Simulation summary

According to r2SCAN meta-GGA, NbIrCa₂O₆ [P2₁/c, #14] has a net magnetic moment μ of 0.00 μ_B/atom.
At the r²SCAN+rVV10 level, the tetragonal YPO₄(100)/trigonal La₂O₃(011̄1) interface shows a work per unit area to separate the interface into two free surfaces of 1.22 J m-2, a closest atomic contact across the interface of 2.16 Å and an interface dipole barrier of 1.22 eV.
According to r2SCAN meta-GGA, Hf2Zn2Sn [Cmmm] has an EFG tensor eigenvalue Vzz for Hf of -15.9 ×10²¹ V/m², a hafnium electric field gradient (EFG) asymmetry parameter of 0.67, a magnitude of the Hf quadrupole coupling constant of 1295 MHz, a max. NQR freq. (Hf) of 264 MHz, an EFG tensor eigenvalue Vzz for Zn of -3.34 ×10²¹ V/m² and a zinc electric field gradient (EFG) asymmetry parameter of 0.11.
At the DD-RSH-CAM level, Hᵢ in ordered Hg₀.₂₅Zn₀.₇₅Se [Pmn2₁, #31] shows a transition level (1+/1-) above Ev of 1.95 eV and a transition level (1+/1-) below Ec of 0.25 eV.
According to r²SCAN+rVV10, Pd14Ag4Hg16Cd15S10 [P-4m2] has a net magnetic moment μ of 0.00 μ_B/atom.
At the r²SCAN + SOC level, Rh₈Ca₃B₆ [Fmmm, #69] (remark: The undoped crystal's own electrons and holes change the coefficient by 10 μV/K or more up to 10²¹ per cm³ at 300 K, up to 10²¹ at 600 K and up to 10²¹ at 900 K, and the second set's often at heavier doping and lower temperature too. Those values, of which some even have their sign reversed, hang on the overlap, and on giving electrons and holes the same relaxation time. r2SCAN can close a real gap) shows a conductivity-to-relaxation-time ratio (undoped, a direction, 300 K) of 250 ×10¹⁸ per Ω m s, a conductivity-to-relaxation-time ratio (undoped, a direction, 600 K) of 250 ×10¹⁸ per Ω m s, a conductivity-to-relaxation-time ratio (undoped, a direction, 900 K) of 240 ×10¹⁸ per Ω m s, a b-axis electrical conductivity per relaxation time σ/τ of the undoped material at room temperature of 190 ×10¹⁸ per Ω m s, a b-axis electrical conductivity per relaxation time σ/τ of the undoped material at 600 K of 180 ×10¹⁸ per Ω m s and a b-axis electrical conductivity per relaxation time σ/τ of the undoped material at 900 K of 180 ×10¹⁸ per Ω m s.
According to HSE06 hybrid DFT, CaLaPdAg [F-43m] (remark: without LO-TO splitting) has a top zone-centre optical mode of 174 cm-1.
According to r²SCAN+U, Fe₂Ge₃O₈ [C2/m, #12] has an rms vibrational amplitude of iron along a single axis at T = 298 K of 0.075 Å, an rms vibrational amplitude of germanium along a single axis at T = 298 K of 0.061 Å and an rms vibrational amplitude of oxygen along a single axis at T = 298 K of 0.071 Å.
At the r²SCAN+rVV10 shifted to the HSE06 gap level, K3LiU3S8 [R-3m] shows a refractive index at 589 nm (E ⊥ c) of 2.95 and a n (E ∥ c, λ = 589 nm) of 2.06.
According to r2SCAN meta-GGA, the (112) surface plane of NaAlSe₂O₈ [C2/m, #12] has a surface energy σ of 0.38 J m-2.
According to r²SCAN+U and HSE06, MoVSc₂O₆ [R3, #146] has a single-crystal elastic constant C11 of 319 GPa, a single-crystal elastic constant C12 of 171 GPa, a single-crystal elastic constant C13 of 145 GPa, a single-crystal elastic constant C33 of 267 GPa, a single-crystal elastic constant C44 of 72.3 GPa and a single-crystal elastic constant C14 of 0.1 GPa.
At the r²SCAN+SOC level, LaSc2AlN4 [Pmmm] shows a cell volume per atom of 12.5 A^3/atom.